DFT results

ZnCd2Mg3Se6 (space group P-4m2, tetragonal); PET-MAD-S 1.6 (machine-learned potential); unit-cell volume (Z = 1): 317.5 Å³; volume per atom: 26.46 Å³
MoTa2Ge2Si4 (space group C2, monoclinic); MACE-MPA-0 (machine-learned potential); unit cell volume (Z = 2): 263.7 Å³
Ga3Ag2Ba (space group P6/mmm, hexagonal); HSE12s; unit cell volume (6 atoms): 131.7 Å³
AuPd3Fe2 (space group P4/mmm, tetragonal); DFT-PBEsol; cell volume V (Z = 1): 84.49 Å³; volume per atom: 14.08 Å³
Pb4Se3S (space group Pm-3m); MACE-MPA-0 (machine-learned potential); volume of the unit cell: 236.4 Å³; number of atoms in the cell: 8; volume per atom: 29.54 Å³
SnAlCa6O2 (space group Fm-3m, cubic); DFT-PBEsol; cell volume: 871.2 Å³; number of atoms in the cell: 40
SrH2 (space group Fm-3m, cubic); PET-MAD-S 1.6 (machine-learned potential); unit cell volume: 197.9 Å³; number of atoms in the cell: 12; volume per atom: 16.50 Å³
2H-Au; DFT-HSE06; cell volume: 35.27 Å³; number of atoms in the cell: 2; volume per atom: 17.64 Å³
Bi6La3SbAs2 (space group C2/m, monoclinic); DFT-PBEsol; unit-cell volume: 668.9 Å³; number of formula units Z: 2
SrLi2SiO4 (space group P3121, trigonal); DFT-PBEsol; unit cell volume (24 atoms): 270.2 Å³
perovskite LuLaO3; PET-OMat-S (machine-learned potential); cell volume V (Z = 4): 293.7 Å³
Ce2InS5 (space group Pbam); DFT-r2SCAN; unit cell volume (Z = 2): 349.4 Å³; volume per atom: 21.84 Å³